Compound & Symmetry & Functional & Volume [Å³ per atom] \\
\hline
Ga$_4$P$_2$AsSb & P3m1, no. 156 & optB88-vdW & 24.3 \\